Computed values

According to HSE, HfZr$_3$Au$_2$ intermetallic in No. 99 has a volume of the unit cell of 125.8 Å³ and a number of formula units Z of 1.

At the r²SCAN+rVV10 level, Mo$_3$B$_2$S$_9$ in No. 189 shows a cell volume V (14 atoms) of 254.0 Å³.

At the HSE06+D3 level, zircon-type HoPO$_4$ shows a volume of the conventional unit cell (Z = 4) of 277.2 Å³.

At the PBE+D3(BJ) level, Sb$_2$Ga$_2$Se$_4$TeS in No. 6 shows a cell volume V of 241.0 Å³ and a number of formula units Z of 1.